Ba2NiZrS5 [Cmc21] (at 300 K) was studied in r2SCAN+rVV10, where its lattice thermal conductivity (a) equals 3.6 W/(m K), its lattice thermal conductivity (b) equals 0.99 W/(m K) and its lattice thermal conductivity (c) equals 1.2 W/(m K).